Simulation summary

Nb2AsP (Imm2) was studied in DFT (PBEsol), where its volume of the unit cell equals 130.7 Å³, its number of formula units Z equals 2 and its volume per atom equals 16.34 Å³.

Within hybrid DFT (HSE06), Ga2CuPSe2 (I-4m2) is found to have a unit-cell volume (Z = 2) of 258.5 Å³ and a volume per atom of 21.54 Å³.

Within DFT (r2SCAN), GeNb4S4 (I4/mcm) is found to have a cell volume (Z = 4) of 1023 Å³ and a volume per atom of 28.41 Å³.

Within DFT (PBEsol), Pd2VHfSi4 (P4/mmm) is found to have a cell volume V (8 atoms) of 112.8 Å³ and a volume per atom of 14.10 Å³.